Calculated properties

indium aluminum oxide InAlO$_3$ in C2/m, No. 12 by DFT-PBEsol => total spin moment 0.00 μB/formula unit
Sr2GaNbO6 in I4/m by r2SCAN+rVV10 => total spin moment 0.00 μB/formula unit
Sc$_2$Zr$_5$O$_{10}$Se$_2$S in R3m, No. 160 by r2SCAN+rVV10 => total spin moment 0.00 μB/formula unit
nickel manganese telluride NiMnTe$_4$ in P2/m, No. 10 by r2SCAN+rVV10 => total spin moment 3.41 μB/formula unit
Lu2Fe3Si4 in Cmcm by DFT-r2SCAN (remark: the magnetic order is undecided) => total spin moment 0.00 μB/formula unit
intermetallic SrMg$_6$In$_6$ in Immm, No. 71 by DFT-r2SCAN => total spin moment 0.00 μB/formula unit
dysprosium rubidium selenide DyRbSe$_2$ in R-3m, No. 166 by DFT-HSE06 (remark: other calculations of this phase find no net moment) => total spin moment 5.0 μB/formula unit
intermetallic WMo$_3$ in Pm-3n, No. 223 by DFT-r2SCAN => total spin moment 0.00 μB/formula unit
BiOF in I-4, No. 82 by DFT-r2SCAN => total spin moment 0.00 μB/formula unit
barium silicide Ba$_2$Si in Cmcm, No. 63 by DFT-PBE => total spin moment 0.00 μB/formula unit
Sn$_2$SeS$_3$ in R-3m, No. 166 by r2SCAN+rVV10 => total spin moment 0.00 μB/formula unit
BeCoCr4O8 in F-43m by r2SCAN+U => total spin moment 0.00 μB/formula unit
NaAsTeO$_6$ in P312, No. 149 by r2SCAN+rVV10 => total spin moment 0.00 μB/formula unit
lead uranium oxide Pb$_2$UO$_5$ in P2$_1$/c, No. 14 by HSE06+D3 => total spin moment 0.00 μB/formula unit
intermetallic SrNiPt$_2$Al$_2$ in Cmmm, No. 65 by DFT-PBE => total spin moment 0.00 μB/formula unit
barium calcium tin oxide Ba$_3$CaSn$_2$O$_6$ in P-3m1, No. 164 by DFT-r2SCAN => total spin moment 0.00 μB/formula unit
Sn$_2$SiS$_4$ in P2$_1$/c, No. 14 by r2SCAN+rVV10 => total spin moment 0.00 μB/formula unit
Mg$_{18}$Ni$_8$ZnGaSb$_8$Te$_{12}$ in Pm, No. 6 by r2SCAN+rVV10 => total spin moment 0.00 μB/formula unit
CsCuO in Cmcm by DFT-r2SCAN => total spin moment 0.00 μB/formula unit
intermetallic Ba$_4$PdAg in C2/c, No. 15 by r2SCAN+rVV10 => total spin moment 0.40 μB/formula unit
KFe$_2$(PO$_4$)$_2$ in P2$_1$/c, No. 14 by r2SCAN+U => total spin moment 0.00 μB/formula unit
calcium magnesium zinc arsenide CaMgZnAs$_2$ in P3m1, No. 156 by r2SCAN+rVV10 => total spin moment 0.00 μB/formula unit
Zn$_7$Fe$_4$Sn(PO$_4$)$_8$ in P1, No. 1 by r2SCAN+U (remark: the magnetic order is undecided) => total spin moment 16.00 μB/formula unit
scandium palladium phosphide ScPdP in Pnma, No. 62 by DFT-r2SCAN => total spin moment 0.00 μB/formula unit
rubidium gold mercury phosphide RbAu$_4$HgP$_2$ in I4/mmm, No. 139 by DFT-r2SCAN => total spin moment 0.00 μB/formula unit
α-quartz-type GaAsO$_4$ in P3$_1$21, No. 152 by r2SCANh => total spin moment 0.00 μB/formula unit
γ-Ni$_{31}$Si$_{12}$ by DFT-PBEsol => total spin moment 0.00 μB/formula unit
CoFeO3 in R3c by r2SCAN+U => total spin moment 0.00 μB/formula unit
PrMn$_2$Si$_2$B in P4/mmm, No. 123 by DFT-r2SCAN (remark: 4f moments left out) => total spin moment 5.30 μB/formula unit
thallium molybdenum fluoride Tl$_3$MoF$_6$ in C2/m, No. 12 by DFT-r2SCAN (remark: the magnetic order is undecided) => total spin moment 3.0 μB/formula unit
strontium gadolinium oxide Sr$_2$Gd$_2$O$_5$ in C2/m, No. 12 by DFT-r2SCAN => total spin moment 0.00 μB/formula unit
intermetallic Ta$_2$WOs in Fm-3m, No. 225 by DFT-r2SCAN => total spin moment 0.00 μB/formula unit